## Ti5Ge3 (space group P63/mcm), temperature: 300 K
DFT (r2SCAN) results
phonon frequency below which 50% of the heat is carried: 93 cm^-1
phonon frequency below which 90% of the heat is carried: 226 cm^-1

## Sr3Al3NbSi2O14 (space group P321), temperature: 600 K
DFT (r2SCAN) results
phonon frequency below which 50% of the heat is carried: 69 cm^-1
phonon frequency below which 90% of the heat is carried: 444 cm^-1

## gittinsite (CaZrSi2O7), temperature: 600 K
DFT (r2SCAN) results
phonon frequency below which 50% of the heat is carried: 119 cm^-1
phonon frequency below which 90% of the heat is carried: 490 cm^-1

## CaAl4O7 (space group C2/c), at 300 K
DFT (r2SCAN) results
phonon frequency below which 50% of the heat is carried: 80 cm^-1
phonon frequency below which 90% of the heat is carried: 331 cm^-1

## CsHoZnTe3 (space group Cmcm), temperature: 300 K
r²SCAN+rVV10 results
phonon frequency below which 50% of the heat is carried: 32 cm^-1
phonon frequency below which 90% of the heat is carried: 80 cm^-1

## Cu2CrS4 (space group I-42m), temperature: 600 K
r²SCAN+rVV10 results
phonon frequency below which 50% of the heat is carried: 53 cm^-1
phonon frequency below which 90% of the heat is carried: 138 cm^-1

## Cd3(BO3)2 (cadmium orthoborate) (space group Pnnm), temperature: 600 K
DFT (r2SCAN) results
phonon frequency below which 50% of the heat is carried: 47 cm^-1
phonon frequency below which 90% of the heat is carried: 217 cm^-1

## half-Heusler TaFeSb, temperature: 300 K
DFT (r2SCAN) results
phonon frequency below which 50% of the heat is carried: 94 cm^-1
phonon frequency below which 90% of the heat is carried: 168 cm^-1